HfNbTe4 (C2/m, monoclinic); r2SCAN+rVV10; Hf 5d PDOS per atom integrated over occupied states 3.0; Nb 4d PDOS per atom integrated over occupied states 4.2; occupied Nb 4d band center relative to the Fermi level -2.68 eV; Te 5s PDOS per atom integrated over occupied states 1.8; occupied Te 5s band center relative to the Fermi level -11.39 eV; Te 5p PDOS per atom integrated over occupied states 4.2
GaSBr (Pca21, orthorhombic); r2SCAN+rVV10; in-plane m_e* 0.42 m_e; conduction-band density-of-states effective mass 0.44 m_e; conduction-band effective DOS at 300 K 7.2e+18 per cm³; energy offset of the second conduction band from the first 0.41 eV; effective hole mass 2.4 m_e; in-plane hole mass 1.8 m_e
pyroxmangite (MnSiO3); r2SCAN+U (remark: the magnetic order is undecided); magnetic moment 0.00 μB/atom
RbK2SbCl6 (R3, rhombohedral); r2SCAN+rVV10; E(VB) − E(VB−1) 1.19 eV
Ru4AgGa5 (P4/mmm, tetragonal); r²SCAN; Ru 4d PDOS per atom integrated over occupied states 7.5; occupied Ru 4d band center relative to the Fermi level -2.13 eV; Ag 4d PDOS per atom integrated over occupied states 9.7; occupied Ag 4d band center relative to the Fermi level -5.80 eV; Ga 4s PDOS per atom integrated over occupied states 1.0; occupied Ga 4s band center relative to the Fermi level -7.53 eV
La6OsI10 (P-1, triclinic); r2SCAN+rVV10; energy offset of the second conduction band from the first 0.25 eV
HfNi4P2 (P42/mnm); r²SCAN; modulus of the nickel nuclear quadrupole coupling e²Qq/h 9.14 MHz; highest-frequency Ni NQR line 4.81 MHz; electric field gradient (EFG) V_zz at phosphorus nuclei 0.76 ×10²¹ V/m²; η_Q(P) 0.01
WRu3Ga2 (P4/mmm); r²SCAN; resistivity × MFP, worst axis 32.1 ×10⁻¹⁶ Ω m²